Calculated properties

Q: What does r2SCAN give for Ru₂NbHf in P4/mmm?
A: The imaginary part of the dielectric constant due to interband transitions at 3 eV is 26 and the imaginary part of the dielectric constant due to interband transitions at 5 eV is 15.